Calculated properties

formula	method	volume per atom [Å³/atom]
eldfellite (NaFeS<sub>2</sub>O<sub>8</sub>)	r²SCAN+U	12.3